Calculated properties

Compound  Space group  System  Method  Remark  Defect formation energy at mid-gap [eV]
La<sub>4</sub>Si<sub>2</sub>O<sub>7</sub>S<sub>3</sub>  I4<sub>1</sub>/amd  V<sub>O</sub> center, lattice site 16h, frac. coords 0 0.03 0.17, in the growth limit where the defect forms most readily  r2SCAN with HSE06 band edges  further charges may be stable  1.27
SrSiO3  P-1  interstitial Si, in the growth that favours it most  r2SCAN with HSE06 band edges  -  2.80
Ba2MgGa2P4  C2/m  Zn on Ga's site, in the growth that favours it most  r2SCAN with HSE06 band edges  -  -0.08
skutterudite Ge<sub>3</sub>Ir<sub>2</sub>S<sub>3</sub>  -  Cl<sub>S</sub> center, at (0.03, 0.19, 0.83), Wyckoff 18f, defect E<sub>form</sub> minimized over allowed chemical potentials  r2SCAN with HSE06 band edges  -  1.54
Cd2Ge2As3P  C2  Nd on Cd's site, in the growth that favours it most  r2SCAN+rVV10 with HSE06 band edges  -  2.04
CaSc2TiO6  R3  Ca vacancy, in the growth that favours it most  r2SCAN with HSE06 band edges  -  0.30
Ba2ZnSb2  Ibam  La on Ba's site, in the growth that favours it most  r2SCAN+rVV10 with HSE06 band edges  -  0.47
SrCuInS<sub>3</sub>  P2<sub>1</sub>/m  Mg<sub>Cu</sub> center, at the chemical potential limit most favorable to the defect  r2SCAN with HSE06 band edges  further charges may be stable  0.87
Cu<sub>2</sub>MgSnS<sub>4</sub>  I-42m  V<sub>Cu</sub> center, at the chemical potential limit most favorable to the defect  r2SCAN with HSE06 band edges  -  0.64
RbPaS<sub>3</sub>  Pm-3m  Cl<sub>S</sub> center, at the chemical potential limit most favorable to the defect  r2SCAN+rVV10 with HSE06 band edges  -  0.50
Li4Ta3NbO12  R3  Ta vacancy, site 3a at 0 0 0.39, in the growth that favours it most  r2SCAN with HSE06 band edges  -  5.28
ZnGeAsP  Cc  C on As's site, in the growth that favours it most  r2SCAN with HSE06 band edges  -  1.91
Sr2DyNbO6  P21/c  O vacancy, site 4e at 0.18 0.02 0.27, in the growth that favours it most  r2SCAN with HSE06 band edges  further charges may be stable  -1.15
Mg<sub>3</sub>(BO<sub>3</sub>)F<sub>3</sub>  P6<sub>3</sub>/m  Cl<sub>O</sub> center, at the chemical potential limit most favorable to the defect  r2SCAN with HSE06 band edges  -  2.52
Li4TaNb3O12  R3  Li vacancy, site 3a at 0 0 0.25, in the growth that favours it most  r2SCAN with HSE06 band edges  -  0.62
B-Ta<sub>2</sub>O<sub>5</sub>  -  Ru<sub>i</sub> center, at the chemical potential limit most favorable to the defect  r2SCAN with HSE06 band edges  further charges may be stable  0.46
Mg<sub>5</sub>(BO<sub>3</sub>)<sub>3</sub>F  Pnma  V<sub>O</sub> center, Wyckoff 8d, x = 0.01, y = 0.14, z = 0.81, optimal growth conditions for forming this defect  r2SCAN with HSE06 band edges  further charges may be stable  2.14
Sr7GeN6  Pbcn  interstitial H, in equilibrium with the phases into which the crystal would decompose  r2SCAN with HSE06 band edges  -  -0.13
Sr4Ta2O9  P63/m  O vacancy, site 12i at 0.08 0.35 0.6, in the growth that favours it most  r2SCAN with HSE06 band edges  -  0.06
SrCu<sub>2</sub>O<sub>4</sub>  I4<sub>1</sub>/a  Cu<sub>i</sub> center, assuming phase equilibrium with the bulk decomposition products  r2SCAN with HSE06 band edges  further charges may be stable  1.85
SrCuTeF  P4/nmm  Tb on Sr's site, in the growth that favours it most  r2SCAN with HSE06 band edges  -  2.18
Ba3MgTa2O9  P-3m1  Tb on Ba's site, site 1a at 0 0 0, in the growth that favours it most  r2SCAN with HSE06 band edges  further charges may be stable  -0.31
Y3Au3Sb4  I-43d  Ba on Au's site, in the growth that favours it most  r2SCAN with HSE06 band edges  further charges may be stable  6.30
CdZn4Se5  R3m  Zn vacancy, site 3a at 0 0 0.4, in the growth that favours it most  r2SCAN with HSE06 band edges  further charges may be stable  0.92
SrSnSi3O9  P-6c2  Si on Sn's site, in the growth that favours it most  r2SCAN with HSE06 band edges  -  1.02
CdSnSbP  Cc  Nb<sub>Sn</sub> center, at the chemical potential limit most favorable to the defect  r2SCAN+rVV10 with HSE06 band edges  -  2.64
AgZn<sub>2</sub>InTe<sub>4</sub>  I-42m  N<sub>Te</sub> center, at the chemical potential limit most favorable to the defect  r2SCAN+rVV10 with HSE06 band edges  -  2.74
GaAl2As3  Cc  Si on Al's site, site 4a at 0.0 0.25 0.5, in the growth that favours it most  r2SCAN with HSE06 band edges  further charges may be stable  0.42
LiBeN  P21/c  Be vacancy, in the growth that favours it most  r2SCAN with HSE06 band edges  -  3.33
CsKZrS<sub>3</sub>  C2/c  K<sub>Zr</sub> center, at the chemical potential limit most favorable to the defect  r2SCAN+rVV10 with HSE06 band edges  further charges may be stable  1.07
ferroelectric LiNbO<sub>3</sub>  R3c  H<sub>i</sub> center, at the chemical potential limit most favorable to the defect  r2SCAN with HSE06 band edges  -  -0.10
orthorhombic perovskite KCaF<sub>3</sub>  -  F<sub>i</sub> center, at the chemical potential limit most favorable to the defect  r2SCAN with HSE06 band edges  -  -0.64